First-principles data

Crystal  Symmetry  Method  Result
orthorhombic Cu1 Ta5  Cmmm  r2SCAN+D3(BJ)-ATM  unit cell volume (Z = 2) 203.6 Å³
orthorhombic Mo1 O9 Re2  Cmmm  PBE  volume of the conventional unit cell 361.8 Å³; number of formula units Z 2
triclinic As2 Se5 Sn1  P1  rVV10  volume of the unit cell 246.4 Å³; number of formula units Z 1; volume per atom 30.79 Å³
W2Au2C  R-3m  r2SCAN  volume of the unit cell (hexagonal axes) 214.9 Å³; number of atoms in the cell 15; volume per atom 14.33 Å³
cubic F6 Ga1 Rb3  Fm-3m  r2SCAN  unit cell volume 730.8 Å³; number of atoms in the cell 40; volume per atom 18.27 Å³
hexagonal ordered W0.75Mo0.25SSe  P-6m2  PBE+D3(BJ)  volume of the unit cell 222.7 Å³; number of atoms in the cell 12
tetragonal Ga2 P1 Sb1  P-4m2  LDA  unit-cell volume 94.54 Å³; number of formula units Z 1; volume per atom 23.63 Å³
tetragonal ordered W0.75Mo0.25S3  P4/mmm  PET-MAD-S 1.6 (machine-learned potential)  volume of the unit cell 405.4 Å³; number of atoms in the cell 16; volume per atom 25.34 Å³
tetragonal Au2 B1 Ba1 P1  I4mm  r2SCAN  unit cell volume (10 atoms) 229.0 Å³
monoclinic C1 Ge4 Sn1  Cm  r2SCAN  cell volume V (Z = 2) 244.4 Å³
rhombohedral In1 N4 Sc2 Y1  R3m  MACE-MPA-0+D3(BJ) (machine-learned potential)  unit cell volume (hexagonal axes, Z = 3) 296.7 Å³
monoclinic C8H16I4O4U  P21/c  r2SCAN+rVV10  conventional cell volume (Z = 2) 933.2 Å³